Computed values

When Mg₃Pd₂Ga (Fd-3m, no. 227) is calculated with r2SCAN, the K_0 is 91 GPa.